First-principles data

[DFT-PBE] hexagonal HfN2Nb [P-6m2]: unit cell volume (4 atoms) = 44.79 Å³
[DFT-r2SCAN] MnNi3Al4 [P4/mmm]: cell volume = 97.92 Å³, number of formula units Z = 1
[r2SCAN+rVV10] AlTa2CS2 [P63/mmc]: cell volume = 168.5 Å³, number of atoms in the cell = 12, volume per atom = 14.04 Å³
[DFT (LDA)] orthorhombic Ge2KLaO6 [Imm2]: volume of the conventional unit cell = 213.4 Å³, number of formula units Z = 2
[MACE-MPA-0 (machine-learned potential)] tetragonal Cu5FeV2 [P-4m2]: volume of the unit cell (Z = 1) = 97.50 Å³
[DFT-HSE06] rhombohedral O6SbYZn2 [R3]: unit cell volume (hexagonal axes) = 354.3 Å³, number of atoms in the cell = 30, volume per atom = 11.81 Å³
[DFT-r2SCAN] orthorhombic NbTa5W3 [Imm2]: volume of the unit cell = 311.1 Å³, number of atoms in the cell = 18, volume per atom = 17.28 Å³
[DFT-r2SCAN] monoclinic HfMoN6Zr4 [C2/m]: volume of the unit cell = 322.5 Å³, number of formula units Z = 2, volume per atom = 13.44 Å³
[GAM] W2NbIr [Ama2]: volume of the conventional unit cell = 256.6 Å³, number of atoms in the cell = 16
[DFT-r2SCAN] monoclinic CdMg2Se3 [Cc]: unit cell volume = 648.7 Å³, number of formula units Z = 4
[r2SCAN0] Nb2AlC MAX phase [P63/mmc]: volume of the unit cell (Z = 2) = 114.6 Å³, volume per atom = 14.32 Å³
[DFT-PBEsol] hexagonal C2TaZr2 [P6_3/mmc]: unit cell volume = 144.7 Å³, number of atoms in the cell = 10
[SevenNet-0 (machine-learned potential)] hexagonal Pt3Sb [P6_3/mmc]: unit-cell volume = 137.9 Å³, number of formula units Z = 2
[DFT-PBEsol] rock-salt SSc: unit cell volume (Z = 4) = 136.2 Å³, volume per atom = 17.02 Å³
[AM05] tetragonal AgGaSe2 [P-4m2]: cell volume V (4 atoms) = 101.4 Å³
[DFT-r2SCAN] tetragonal AgClIr2P2 [P4/nmm]: cell volume V (Z = 2) = 239.0 Å³
[r2SCAN+rVV10] orthorhombic NiTe2 [Cmcm]: cell volume = 275.5 Å³, number of formula units Z = 4
[DFT-r2SCAN] tetragonal CdGaZr4 [I422]: volume of the conventional unit cell (12 atoms) = 257.0 Å³
[DFT-r2SCAN] tetragonal Au5CaLi [I-4m2]: unit cell volume = 263.3 Å³, number of formula units Z = 2
[DFT-PBEsol] Cd2SSe [Cc]: volume of the conventional unit cell = 847.5 Å³, number of atoms in the cell = 32
[r2SCAN+U+rVV10] trigonal N2NiO6 [P3_221]: unit-cell volume = 456.3 Å³, number of atoms in the cell = 27
[DFT-r2SCAN] KHg [P-1]: volume of the unit cell (8 atoms) = 299.3 Å³
[PET-OMat-S (machine-learned potential)] orthorhombic HgPdSi2 [Cmcm]: volume of the conventional unit cell = 285.9 Å³, number of atoms in the cell = 16, volume per atom = 17.87 Å³
[HSE12s] rhombohedral CrLiSe2 [R3m]: conventional cell volume (hexagonal axes) = 241.4 Å³, number of atoms in the cell = 12
[r2SCAN+rVV10] tetragonal BiMgRh [I4/mmm]: unit cell volume = 245.2 Å³, number of formula units Z = 4
[DFT-r2SCAN] HfO4Zr [Cmmm]: unit cell volume (12 atoms) = 152.5 Å³
[PET-MAD-S 1.6 (machine-learned potential)] rhombohedral LiPSeTe [R3m]: volume of the conventional unit cell (hexagonal axes) = 319.3 Å³, number of formula units Z = 3, volume per atom = 26.61 Å³
[CHGNet 0.3.0+D3(BJ) (machine-learned potential)] ZrNBr [R-3m]: volume of the unit cell (hexagonal axes) = 337.7 Å³, number of formula units Z = 6, volume per atom = 18.76 Å³
[SOGGA] trigonal CaLi2Sn2Y [P-3m1]: cell volume = 140.1 Å³, number of formula units Z = 1
[DFT-r2SCAN] trigonal PbPt8 [P-31m]: unit cell volume (9 atoms) = 144.5 Å³, volume per atom = 16.06 Å³
[DFT-PBEsol] CaAl2As2 [P63/mmc]: volume of the unit cell = 229.0 Å³, number of atoms in the cell = 10
[GFN1-xTB (tight binding)] In2PAs [P-4m2]: unit-cell volume = 218.3 Å³, number of formula units Z = 2